[DFT (r2SCAN)] ordered GaTe0.25Se0.25S0.5 (space group Fmm2), -1% uniaxial strain along [001]: calculated direct gap Eg,dir = 0.236 eV
[r2SCAN+rVV10] RbPtH (space group P4/mmm): cell volume per atom = 20.7 Å3/atom
[r2SCAN+U] LiNiFeV2O8 (space group Cm): theoretical density = 4.01 g/cm³, energy above the convex hull of competing phases = 15 meV per atom
[DFT (r2SCAN)] MgTa2O6 (space group P42/mnm) (remark: without LO-TO splitting): highest-frequency Γ mode without LO–TO splitting = 891 cm⁻¹